DFT results

Compound  Space group  Case  Method  Remark  Result
triclinic ZnIn₂TeS₃  P1  p-type conduction  r2SCAN with spin–orbit coupling  -  maximum power factor divided by relaxation time at room temperature with a Seebeck coefficient magnitude of at least 100 μV/K 7.9 ×10¹⁰ W/(m K² s)
cubic ordered Cd₀.₂₅Zn₀.₇₅Se  P4̄3m  p-type conduction  HSE06 with spin–orbit coupling  -  maximum S²σ/τ at room temperature 7.0 ×10¹⁰ W/(m K² s); maximum S²σ/τ at 600 K 24 ×10¹⁰ W/(m K² s); maximum S²σ/τ at 900 K 51 ×10¹⁰ W/(m K² s)
anti-K2NiF4-type Sr₄Sb₂O  -  n-type conduction  r2SCAN with spin–orbit coupling  -  maximum power factor divided by relaxation time at 600 K with a Seebeck coefficient magnitude of at least 100 μV/K 7.0 ×10¹⁰ W/(m K² s); maximum power factor divided by relaxation time at 900 K with a Seebeck coefficient magnitude of at least 100 μV/K 14 ×10¹⁰ W/(m K² s)
pseudocubic Si₃P₄  P4̄3m  n-type conduction  HSE06 with spin–orbit coupling  -  maximum S²σ/τ at room temperature 9.2 ×10¹⁰ W/(m K² s); maximum S²σ/τ at 600 K 29 ×10¹⁰ W/(m K² s); maximum S²σ/τ at 900 K 62 ×10¹⁰ W/(m K² s)
Ag3VO4  C2/c  holes  r2SCAN with spin–orbit coupling  The undoped crystal's own electrons and holes change the coefficient by 10 μV/K or more up to 10¹⁸ per cm³ at 900 K, and the second set's often at heavier doping and lower temperature too. Those values hang on the gap, and on giving electrons and holes the same relaxation time. r2SCAN usually makes a gap too narrow. HSE06 gives these bands a gap of 2.03 eV  maximum S²σ/τ at room temperature 12 ×10¹⁰ W/(m K² s); maximum S²σ/τ at 600 K 24 ×10¹⁰ W/(m K² s); maximum S²σ/τ at 900 K 29 ×10¹⁰ W/(m K² s)
rhombohedral yttrium iodide  R3̄  p-type conduction  r2SCAN with spin–orbit coupling  -  maximum power factor divided by relaxation time at room temperature with a Seebeck coefficient magnitude of at least 100 μV/K 6.7 ×10¹⁰ W/(m K² s)
monoclinic silver cyanate  P2₁/m  n-type conduction  HSE06 with spin–orbit coupling  -  maximum power factor divided by relaxation time at room temperature with a Seebeck coefficient magnitude of at least 100 μV/K 9.6 ×10¹⁰ W/(m K² s)
CuAl3P2Se2  P-4m2  electrons  HSE06 with spin–orbit coupling  -  maximum S²σ/τ at room temperature 6.5 ×10¹⁰ W/(m K² s); maximum S²σ/τ at 600 K 20 ×10¹⁰ W/(m K² s); maximum S²σ/τ at 900 K 36 ×10¹⁰ W/(m K² s)
triclinic ZnGa₃ON₃  P1  p-type conduction  r2SCAN with spin–orbit coupling  -  maximum S²σ/τ at room temperature 12 ×10¹⁰ W/(m K² s); maximum S²σ/τ at 600 K 35 ×10¹⁰ W/(m K² s); maximum S²σ/τ at 900 K 55 ×10¹⁰ W/(m K² s)
α-zirconium sulfate  -  p-type conduction  HSE06 with spin–orbit coupling  The holes are so heavy that they may hop rather than move in bands, which the calculation assumes  maximum S²σ/τ at room temperature 9.6 ×10¹⁰ W/(m K² s); maximum S²σ/τ at 600 K 11 ×10¹⁰ W/(m K² s); maximum S²σ/τ at 900 K 11 ×10¹⁰ W/(m K² s)
IrSb2  P21/c  holes  r2SCAN with spin–orbit coupling  The undoped crystal's own electrons and holes change the coefficient by 10 μV/K or more up to 10¹⁸ per cm³ at 600 K and up to 10¹⁹ at 900 K, and the second set's often at heavier doping and lower temperature too. Those values hang on the gap, and on giving electrons and holes the same relaxation time. HSE06 gives these bands a gap of 0.81 eV  maximum S²σ/τ at room temperature 16 ×10¹⁰ W/(m K² s); maximum S²σ/τ at 600 K 41 ×10¹⁰ W/(m K² s); maximum S²σ/τ at 900 K 66 ×10¹⁰ W/(m K² s)
ZrS2  R-3m  electrons  r2SCAN with spin–orbit coupling  The undoped crystal's own electrons and holes change the coefficient by 10 μV/K or more up to 10¹⁸ per cm³ at 900 K, and the second set's often at heavier doping and lower temperature too. Those values hang on the gap, and on giving electrons and holes the same relaxation time. r2SCAN usually makes a gap too narrow. HSE06 gives these bands a gap of 1.58 eV  maximum S²σ/τ at room temperature 14 ×10¹⁰ W/(m K² s); maximum S²σ/τ at 600 K 39 ×10¹⁰ W/(m K² s); maximum S²σ/τ at 900 K 72 ×10¹⁰ W/(m K² s)
tetragonal SrSiP₂  I4̄2d  n-type conduction  HSE06 with spin–orbit coupling  -  maximum S²σ/τ at room temperature 30 ×10¹⁰ W/(m K² s); maximum S²σ/τ at 600 K 58 ×10¹⁰ W/(m K² s); maximum S²σ/τ at 900 K 69 ×10¹⁰ W/(m K² s)
BeCdGe2P4  I-4  holes  HSE06 with spin–orbit coupling  -  maximum power factor divided by relaxation time at room temperature with a Seebeck coefficient magnitude of at least 100 μV/K 9.4 ×10¹⁰ W/(m K² s); maximum power factor divided by relaxation time at 600 K with a Seebeck coefficient magnitude of at least 100 μV/K 43 ×10¹⁰ W/(m K² s)
ZnAu2(CN)8·8H2O  P-1  electrons  r2SCAN with spin–orbit coupling  -  maximum S²σ/τ at room temperature 6.7 ×10¹⁰ W/(m K² s); maximum S²σ/τ at 600 K 9.0 ×10¹⁰ W/(m K² s); maximum S²σ/τ at 900 K 9.2 ×10¹⁰ W/(m K² s)
tetragonal La₂ZnTi₂O₈  P4̄m2  n-type conduction  r2SCAN with spin–orbit coupling  -  maximum S²σ/τ at room temperature 9.1 ×10¹⁰ W/(m K² s); maximum S²σ/τ at 600 K 17 ×10¹⁰ W/(m K² s); maximum S²σ/τ at 900 K 25 ×10¹⁰ W/(m K² s)
trigonal AlSiTe₃  P3̄1m  p-type conduction  HSE06 with spin–orbit coupling  -  maximum S²σ/τ at room temperature 18 ×10¹⁰ W/(m K² s); maximum S²σ/τ at 600 K 43 ×10¹⁰ W/(m K² s); maximum S²σ/τ at 900 K 61 ×10¹⁰ W/(m K² s)
rhombohedral Bi₆O₈S  R3̄  p-type conduction  r2SCAN with spin–orbit coupling  -  maximum S²σ/τ at room temperature 19 ×10¹⁰ W/(m K² s); maximum S²σ/τ at 600 K 28 ×10¹⁰ W/(m K² s); maximum S²σ/τ at 900 K 29 ×10¹⁰ W/(m K² s)
Ba6Ge2NF  P21/c  electrons  HSE06 with spin–orbit coupling  -  maximum power factor divided by relaxation time at room temperature with a Seebeck coefficient magnitude of at least 100 μV/K 3.2 ×10¹⁰ W/(m K² s); maximum power factor divided by relaxation time at 600 K with a Seebeck coefficient magnitude of at least 100 μV/K 14 ×10¹⁰ W/(m K² s)
hexagonal LiMg(NH₃)₂(BH₄)₃  P6₃/m  p-type conduction  r2SCAN with spin–orbit coupling  -  maximum S²σ/τ at room temperature 8.8 ×10¹⁰ W/(m K² s); maximum S²σ/τ at 600 K 13 ×10¹⁰ W/(m K² s); maximum S²σ/τ at 900 K 15 ×10¹⁰ W/(m K² s)
tetragonal AgZn₂InS₄  I4̄2m  n-type conduction  r2SCAN with spin–orbit coupling  -  maximum S²σ/τ at room temperature 1.7 ×10¹⁰ W/(m K² s); maximum S²σ/τ at 600 K 4.5 ×10¹⁰ W/(m K² s); maximum S²σ/τ at 900 K 8.1 ×10¹⁰ W/(m K² s)
tetragonal bismuth copper oxytelluride  P4/nmm  n-type conduction  r2SCAN with spin–orbit coupling  The undoped crystal's own electrons and holes change the coefficient by 10 μV/K or more up to 10²⁰ per cm³ at 300 K, up to 10²⁰ at 600 K and up to 10²¹ at 900 K, and the second set's often at heavier doping and lower temperature too. Those values, of which some even have their sign reversed, hang on the overlap, and on giving electrons and holes the same relaxation time. r2SCAN can close a real gap. HSE06 gives these bands a gap of 0.20 eV  maximum S²σ/τ at room temperature 12 ×10¹⁰ W/(m K² s); maximum S²σ/τ at 600 K 36 ×10¹⁰ W/(m K² s); maximum S²σ/τ at 900 K 52 ×10¹⁰ W/(m K² s)
orthorhombic ScInSe₃  Cmc2₁  p-type conduction  r2SCAN with spin–orbit coupling  The undoped crystal's own electrons and holes change the coefficient by 10 μV/K or more up to 10¹⁹ per cm³ at 900 K, and the second set's often at heavier doping and lower temperature too. Those values hang on the gap, and on giving electrons and holes the same relaxation time. r2SCAN usually makes a gap too narrow. HSE06 gives these bands a gap of 1.29 eV  maximum S²σ/τ at room temperature 4.8 ×10¹⁰ W/(m K² s); maximum S²σ/τ at 600 K 12 ×10¹⁰ W/(m K² s); maximum S²σ/τ at 900 K 20 ×10¹⁰ W/(m K² s)
rhombohedral AlSnSe  R3̄m  p-type conduction  r2SCAN with spin–orbit coupling  The undoped crystal's own electrons and holes change the coefficient by 10 μV/K or more up to 10²⁰ per cm³ at 300 K, up to 10²⁰ at 600 K and up to 10²¹ at 900 K, and the second set's often at heavier doping and lower temperature too. Those values, of which some even have their sign reversed, hang on the overlap, and on giving electrons and holes the same relaxation time. r2SCAN can close a real gap. HSE06 gives these bands no gap  maximum S²σ/τ at 900 K 1.8 ×10¹⁰ W/(m K² s)
Cu6TaNbS8  P-4m2  electrons  HSE06 with spin–orbit coupling  -  maximum power factor divided by relaxation time at room temperature with a Seebeck coefficient magnitude of at least 100 μV/K 11 ×10¹⁰ W/(m K² s)
tetragonal CuSnSeF  P4/nmm  p-type conduction  HSE06 with spin–orbit coupling  -  maximum S²σ/τ at room temperature 28 ×10¹⁰ W/(m K² s); maximum S²σ/τ at 600 K 64 ×10¹⁰ W/(m K² s); maximum S²σ/τ at 900 K 91 ×10¹⁰ W/(m K² s)
rhombohedral calcium hafnate  R3̄  p-type conduction  HSE06 with spin–orbit coupling  -  maximum S²σ/τ at room temperature 26 ×10¹⁰ W/(m K² s); maximum S²σ/τ at 600 K 27 ×10¹⁰ W/(m K² s); maximum S²σ/τ at 900 K 25 ×10¹⁰ W/(m K² s)
Ba3Zr2O7  I4/mmm  electrons  r2SCAN with spin–orbit coupling  -  maximum S²σ/τ at room temperature 5.6 ×10¹⁰ W/(m K² s); maximum S²σ/τ at 600 K 16 ×10¹⁰ W/(m K² s); maximum S²σ/τ at 900 K 34 ×10¹⁰ W/(m K² s)
monoclinic LaScGe₂O₇  C2  n-type conduction  r2SCAN with spin–orbit coupling  -  maximum S²σ/τ at room temperature 2.9 ×10¹⁰ W/(m K² s); maximum S²σ/τ at 600 K 7.7 ×10¹⁰ W/(m K² s); maximum S²σ/τ at 900 K 13 ×10¹⁰ W/(m K² s)
Sr2GaGeP  P21/m  holes  HSE06 with spin–orbit coupling  -  maximum S²σ/τ at room temperature 4.7 ×10¹⁰ W/(m K² s); maximum S²σ/τ at 600 K 13 ×10¹⁰ W/(m K² s); maximum S²σ/τ at 900 K 20 ×10¹⁰ W/(m K² s)
triclinic BaY₂Si₂O₇F₂  P1̄  n-type conduction  r2SCAN with spin–orbit coupling  -  maximum S²σ/τ at room temperature 3.5 ×10¹⁰ W/(m K² s); maximum S²σ/τ at 600 K 8.0 ×10¹⁰ W/(m K² s); maximum S²σ/τ at 900 K 12 ×10¹⁰ W/(m K² s)
B2 RhGa  -  n-type conduction  HSE06 with spin–orbit coupling  -  maximum S²σ/τ at room temperature 0.67 ×10¹⁰ W/(m K² s); maximum S²σ/τ at 600 K 2.5 ×10¹⁰ W/(m K² s); maximum S²σ/τ at 900 K 5.6 ×10¹⁰ W/(m K² s)